First-principles data

1. InAlAs2(110) with a ScCu overlayer: r2SCAN with HSE06 band edges (remark: this method failed its lab check) n-SBH 0.29 eV, p-SBH 1.07 eV
2. InP(110) covered by Al(110): r2SCAN+rVV10 with HSE06 band edges (remark: this method failed a lab check: a barrier's change between two metals on one substrate) n-SBH 0.30 eV, p-SBH 1.08 eV [measured: Al on InP: Schottky barrier for electrons = 0.5 eV (300 K, n-type, highest reported value), Schottky barrier for holes = 0.92 eV ((100) face, 300 K, p-type, chemically etched surface, photoresponse)]
3. LaGaO3(100) covered by Ni(111): r2SCAN+rVV10 with HSE06 band edges n-SBH 2.03 eV
4. Ga(010)/single-layer WS2 junction: r2SCAN+rVV10 with HSE06 band edges (remark: this method failed a lab check: a barrier's change between two contacts, against spectra) n-SBH 0.696 eV, p-SBH 1.37 eV
5. 6H-SiC(0001) with a VPt2 overlayer: r2SCAN with HSE06 band edges (remark: this method failed its lab check) n-SBH 1.52 eV, p-SBH 1.39 eV
6. c-BN(001) with a VNi2 overlayer: r2SCAN with HSE06 band edges (remark: this method failed its lab check) n-SBH 3.27 eV, p-SBH 2.51 eV
7. Ca2Ge(001) covered by V3Sn(100): r2SCAN+rVV10 with HSE06 band edges (remark: this method failed a lab check: a barrier's change between two metals on one substrate) n-SBH 0.73 eV, p-SBH -0.04 eV
8. W(100)/single-layer HfS2 junction: r2SCAN+rVV10 with HSE06 band edges (remark: this method failed a lab check: a barrier's change between two contacts, against spectra) n-SBH 0.409 eV, p-SBH 1.645 eV
9. 3C-SiC(110) with a ScGa2 overlayer: r2SCAN with HSE06 band edges (remark: this method failed its lab check) n-SBH 0.66 eV, p-SBH 1.57 eV
10. Si(111) with a Ru2Si overlayer, with segregated Hf: r2SCAN with HSE06 band edges (remark: this method failed its lab check) n-SBH 0.50 eV, p-SBH 0.62 eV
11. W(110)/single-layer HfSe2 junction: r2SCAN+rVV10 with HSE06 band edges (remark: this method failed a lab check: a barrier's change between two contacts, against spectra) n-SBH 0.250 eV, p-SBH 0.886 eV
12. Fe(110)/single-layer ZrNCl junction: r2SCAN+rVV10 with HSE06 band edges (remark: this method failed a lab check: a barrier's change between two contacts, against spectra) n-SBH 0.121 eV, p-SBH 2.76 eV
13. I4/mmm In(001) on Cmc21 Ag2GeS3(110): r2SCAN+rVV10 with HSE06 band edges (remark: this method failed a lab check: a barrier's change between two metals on one substrate) n-SBH 0.501 eV, p-SBH 1.12 eV
14. 4H-SiC(000-1) with an Au3Cu overlayer: r2SCAN with HSE06 band edges (remark: this method failed its lab check) n-SBH 1.51 eV, p-SBH 1.63 eV
15. LaCrO3(100) covered by SrRuO3(100): r2SCAN+rVV10 with HSE06 band edges (remark: this method failed a lab check: a barrier's change between two metals on one substrate) n-SBH 2.70 eV, p-SBH 1.71 eV
16. BeTe(001) with a ZrH overlayer: r2SCAN with HSE06 band edges (remark: this method failed its lab check) n-SBH 1.27 eV, p-SBH 1.14 eV
17. YCu2 on N-terminated diamond(001): r2SCAN with HSE06 band edges (remark: this method failed its lab check) n-SBH 3.32 eV, p-SBH 1.97 eV
18. Al0.9Y0.1O0.91N0.39 on 4H-SiC: r2SCAN with hybrid band edges (remark: a learned potential made the glass; this method failed a lab check: barrier for electrons) conduction band offset (Al0.9Y0.1O0.91N0.39 minus 4H-SiC) 0.57 eV
19. CeO2(111) covered by Ag(111): r2SCAN+rVV10 with HSE06 band edges (remark: this method failed a lab check: a barrier's change between two metals on one substrate) n-SBH 0.717 eV, p-SBH 2.76 eV
20. BaCu4S3(011) covered by TiO(201): r2SCAN+rVV10 with HSE06 band edges (remark: this method failed a lab check: a barrier's change between two metals on one substrate) n-SBH 0.13 eV, p-SBH 0.74 eV
21. Ag(111) on MgWO4(−111) (wolframite structure): r2SCAN+rVV10 with HSE06 band edges n-SBH 0.79 eV
22. tetragonal zirconia-type HfO2(001) covered by Pt(001): r2SCAN+rVV10 with HSE06 band edges n-SBH 2.67 eV [measured: Pt on HfO2: Schottky barrier for electrons = 3.3 eV (film, from band gap minus valence band offset, XPS)]
23. Os(0001) on CaTiO3(001) (orthorhombic perovskite structure): r2SCAN+rVV10 with HSE06 band edges n-SBH 0.34 eV
24. P63/mmc Tb(0001) on Fm-3m GeTe(111): r2SCAN+rVV10 with HSE06 band edges (remark: this method failed a lab check: a barrier's change between two metals on one substrate; 4f levels left out) n-SBH 0.15 eV, p-SBH 0.13 eV
25. V(110) on ZrO2(101) (tetragonal zirconia structure): r2SCAN+rVV10 with HSE06 band edges n-SBH 1.38 eV
26. InP(100) covered by CoPt(001): r2SCAN+rVV10 with HSE06 band edges (remark: this method failed a lab check: a barrier's change between two metals on one substrate) n-SBH 0.73 eV, p-SBH 0.65 eV
27. Re(0001)/single-layer WSe2 junction: r2SCAN+rVV10 with HSE06 band edges (remark: this method failed a lab check: a barrier's change between two contacts, against spectra) n-SBH 0.689 eV, p-SBH 1.06 eV
28. Si(001) with a NbPd3 overlayer: r2SCAN with HSE06 band edges (remark: this method failed its lab check) n-SBH 0.48 eV, p-SBH 0.63 eV
29. Pnma SrRuO3(100) on F-43m SiC(110): r2SCAN+rVV10 with HSE06 band edges (remark: this method failed a lab check: a barrier's change between two metals on one substrate) n-SBH 1.00 eV, p-SBH 1.22 eV
30. P63/mmc Re(0001) on R-3m Ba3P2O8(0001): r2SCAN+rVV10 with HSE06 band edges (remark: this method failed a lab check: a barrier's change between two metals on one substrate) n-SBH 2.66 eV, p-SBH 4.40 eV
31. LiTaO3(10−10) covered by V(110): r2SCAN+rVV10 with HSE06 band edges n-SBH 0.83 eV
32. Fm-3m TaN(100) on P63mc CdS(11-20): r2SCAN+rVV10 with HSE06 band edges (remark: this method failed a lab check: a barrier's change between two metals on one substrate) n-SBH 0.0843 eV, p-SBH 2.11 eV